Calculated properties

r²SCAN predicts that GaRuO₄ (space group P2₁/c, #14) has a cell volume V of 124.2 Å³ and a number of atoms in the cell of 12.

PBEsol+SOC predicts that AlMo (space group C2/m, #12) has a volume of the conventional unit cell (Z = 6) of 180.3 Å³.

LDA gives BiInO₂S (space group I4mm, #107) a unit-cell volume (10 atoms) of 160.0 Å³.

MACE-MPA-0+D3(BJ) (machine-learned potential) predicts that Cu2SnS3 (space group Cmc21) has a unit-cell volume of 466.8 Å³ and a number of formula units Z of 4.

r2SCAN+rVV10 predicts that Y₄Pt₄Ga (space group C2/m, #12) has a volume of the unit cell of 384.6 Å³, a number of formula units Z of 2 and a volume per atom of 21.36 Å³.

PBE0 gives PbInFeF6 (space group P3m1) a unit cell volume (9 atoms) of 145.8 Å³.

GGA-PBEsol predicts that lithium tetraselenophosphate (Li₃PSe₄) (space group P4̄3m, #215) has a conventional cell volume of 242.1 Å³ and a number of formula units Z of 1.

r2SCAN-L predicts that Pd₂Al (space group Cmc2₁, #36) has a unit cell volume (12 atoms) of 182.9 Å³.

r2SCAN+SOC predicts that Cd4S3Te (space group R3m) has a cell volume (hexagonal axes) of 662.8 Å³ and a number of formula units Z of 3.

MACE-MPA-0 (machine-learned potential) gives BaCd₃Se₄ (space group Pm3̄m, #221) a unit-cell volume (8 atoms) of 222.3 Å³.

r²SCAN predicts that Mg₃PdAu₅Zn₃ (space group Imm2, #44) has a conventional cell volume of 387.3 Å³ and a number of atoms in the cell of 24.

GGA-PBEsol gives Ge₂AsP (space group Amm2, #38) a volume of the conventional unit cell of 450.2 Å³, a number of atoms in the cell of 24 and a volume per atom of 18.76 Å³.